Within HSE06, free holes in thulium aluminum borate [R32] (remark: The holes are so heavy that they may hop rather than move in bands, which the calculation assumes) is found to have a highest power factor over relaxation time (300 K) of 3.3 ×10¹⁰ W/(m K² s), a highest power factor over relaxation time (600 K) of 7.1 ×10¹⁰ W/(m K² s) and a highest power factor over relaxation time (900 K) of 12 ×10¹⁰ W/(m K² s).

AlGaAs (Al fraction 0.125)/InGaP (In fraction 0.375) on GaAs(001) was studied in HSE06 + spin-orbit coupling, where its electron barrier from the first layer into the second equals 0.153 eV, its hole barrier from the first layer into the second equals 0.359 eV, its calculated first layer's gap equals 1.439 eV and its calculated second layer's gap equals 1.951 eV.